Crystal  Symmetry  System  Theory  Remark  Result
Cu1 F4 K1 Rb1  Cmcm  -  r2SCAN  -  E_form -2.53 eV per atom
As3 Au1 Cu4 Sr2  P-4m2  -  r2SCAN  -  CIELAB lightness 71; a* value 9; CIELAB b* 6; C* (CIELAB color) 11
Rb2Na3InBr6  C2/m  -  r2SCAN+rVV10  -  me* (DOS) 2.0 m_e; electron effective density of states (Nc) at 300 K 7.2e+19 cm^-3; CB1–CB2 separation 0.62 eV; hole mass 1.5 m_e; mdh* 2.4 m_e; effective valence band density of states (300 K) 9.2e+19 cm^-3
Al9 Ni2  P2₁/c  neutral aluminum vacancy (site 5 of 5), periodic cell with 44 atoms  r2SCAN+rVV10  -  density of electronic states g(E) within roughly 0.4 eV on either side of the Fermi level 0.293 states/eV per atom
In3AlP3As  Pmm2  -  r2SCAN  -  mean atomic volume 25.0 Å³ per atom
Co3 Ni4 Pd1  C2/m  biaxially strained by +2% in the (100) plane  PBEsol  -  maximum first-shell Pd–neighbour separation r_max 2.587 Å; out-of-plane strain normal to (100) -2.278 %
zirconium (10-11)/InGaSb₂ (100) [zincblende (110)] interface  -  -  r2SCAN+rVV10 with HSE06 band edges  this method failed a lab check: a barrier's change between two metals on one substrate  ΦBn -0.09 eV; ΦBp 0.21 eV
Ag3 Ta1 Te4  P-43m  -  r2SCAN+rVV10  without LO-TO splitting  highest-frequency Γ mode without LO–TO splitting 199 cm^-1
In1 Mg2 Ni3  P6₃/mmc  -  r2SCAN  -  E_form -0.16 eV per atom
Fr1 Rb1 Sb3  Fmmm  -  r2SCAN+rVV10  -  calculated minimum direct energy gap 0.23 eV; calculated energy gap including spin-orbit interaction 0.22 eV; calculated Eg^dir (with SOC) 0.22 eV
Cs1 Mo2 O8 Sc1  P-3m1  -  HSE06+BSE  -  Eb (lowest direct exciton) 1.892 eV; E_opt (first bright exciton) 3.837 eV; n(589 nm) with excitonic effects 1.863
Cr1 Sn4 Ti2  Ama2  -  r2SCAN  -  mean atomic volume 20.8 Å³ per atom
Ni2 Sn1 Ti2  P4/mbm  -  r2SCAN  -  reflectivity at 450 nm 56 %; reflectivity at 550 nm 56 %; reflectivity at 633 nm 59 %; reflectivity at 650 nm 59 %
TaI2Cl2  Immm  Br on Cl's site, in equilibrium with the phases into which the crystal would decompose  r2SCAN+rVV10 with HSE06 band edges  further charges may be stable  ΔHf (EF = E_VBM + Eg/2) 0.01 eV
Mg2InGa8  P4/mmm  -  r2SCAN  -  elastic stiffness constant C11 91.4 GPa; elastic stiffness constant C12 28.9 GPa; elastic stiffness constant C13 42.6 GPa; elastic stiffness constant C33 78.5 GPa; elastic stiffness constant C44 7.3 GPa; elastic stiffness constant C66 16.3 GPa
Mo2 Te6 W1  P3m1  -  r2SCAN+rVV10  -  Bader partial charge averaged over W sites 0.73 e; Bader partial charge averaged over Mo sites 0.68 e; Bader partial charge averaged over Te sites -0.35 e